Calculated properties

CaHgF₄ (space group P4/mmm, #123) / BLYP / effective mass of electrons: 0.51 m_e
CsScPuBr₆ (space group C2, #5) / r²SCAN+rVV10 shifted to the HSE06 gap / refractive index n (λ → ∞): 2.14 / optical dielectric constant: 4.59 / real refractive index (589 nm): 1.75 / Δn(λ → ∞): 0.681 / birefringence Δn at 589 nm: 0.249 / direct absorption edge (α = 1 μm⁻¹): 0.90 eV
SiGe₃ (space group R3m, #160), -1.5% (0001) biaxial strain / r²SCAN+rVV10 / cell volume per atom: 21 Å³ per atom
InTaO4 (space group Cmmm), (100) surface, 16.9 Å film / HISS / surface ionization potential: 8.3 eV
CaNiGa₅ (space group P4/mmm, #123) / r2SCAN / density of states at the Fermi level: 0.29 per eV per atom
YBi2O4I (space group P4/mmm), at 600 K / r2SCAN / median speed of heat-carrying phonons along the lowest-κ direction: 1.6 km/s / median phonon lifetime (heat-carrying modes, minimum-κ direction): 17 ps
paraelectric LiNbO₃ (space group R-3c, #167) / PBEsol / polycrystalline shear modulus in the Voigt-Reuss-Hill approximation: 95.01 GPa / Young's modulus E in the Hill approximation: 236.0 GPa / C11: 281.2 GPa / C12: 71.04 GPa / C13: 99.86 GPa [observed: LiNbO3 (R3c): Young's modulus 170 GPa; LiNbO3 (trigonal, R3c): shear modulus 66.86 GPa (single crystal, 298 K, Hill average of single-crystal constants, adiabatic, ultrasonic pulse)]
CuNbO₃ (space group P2₁/c, #14), neutral oxygen vacancy (V_O), 4e (0.05, 0.06, 0.81), O-rich environment / r2SCAN / ΔEf: 4.4 eV
MgAu₆ (space group P4/mmm, #123) / r2SCAN / cell volume per atom: 19 Å³ per atom
Sc₄In₅Ga₂ (space group P2/m, #10) / r2SCAN / modulus of rigidity: 37.4 GPa / elastic modulus (E): 95.9 GPa / transverse contraction ratio: 0.28 / ρ: 6.31 g cm⁻³ / bulk modulus (K): 72.5 GPa / universal anisotropy factor AU: 2.0
Na₃Tb₂SbTe₆ (space group C2/m, #12) / r²SCAN+rVV10 / nearest-neighbour Sb–Te distance: 3.06 Å / nearest-neighbour Tb–Te distance: 3.09 Å / nearest-neighbour Na–Te distance: 3.19 Å
CdBrCl (space group P3m1) / r²SCAN+rVV10 / electron DOS mass mde: 0.33 m_e / electron effective density of states (Nc) at 300 K: 4.8e+18 cm^-3 / spacing of the two lowest CBs: 2.58 eV / hole mass: 1.8 m_e / m*_DOS,h: 5.0 m_e / effective valence band density of states (300 K): 2.8e+20 cm^-3
CsBaAsSe4 (space group P21/m) / r²SCAN+rVV10 / nearest-neighbour As–Se distance: 2.29 Å / nearest-neighbour Ba–Se distance: 3.26 Å / nearest-neighbour Cs–Se distance: 3.70 Å
Pd₂AuAl₂ (space group Cmc2₁, #36) / r2SCAN / Pd 4d projected DOS at the Fermi level (states/eV per Pd atom): 0.20 / Au 5d projected DOS at the Fermi level (states/eV per Au atom): 0.092 / Al 3p projected DOS at the Fermi level (states/eV per Al atom): 0.36
Au₂AsPO₈ (space group C2, #5) / PBEsol / effective mass of electrons: 2.64 m_e
In4AlP2Sb3 (space group C2) / PET-MAD-S 1.6 (machine-learned potential) / E_form: -0.3 eV per atom